First-principles data

Task: estimate the r²SCAN result for SrMo<sub>6</sub>S<sub>8</sub> (space group R-3).
Answer: site moments (Mo) 0.16 μB

Task: estimate the r2SCAN+rVV10 result for Ga<sub>2</sub>Nb<sub>3</sub>S<sub>6</sub> (space group R32).
Answer: unscreened plasma energy of free electrons 2.22 eV, least unscreened plasma energy over polarisations 0.38 eV, lowest plasmon 20.23 eV, sunlight absorbed by an opaque piece 66 %, daylight through a 10 nm film 36 % and width of hyperbolic range 0.34 eV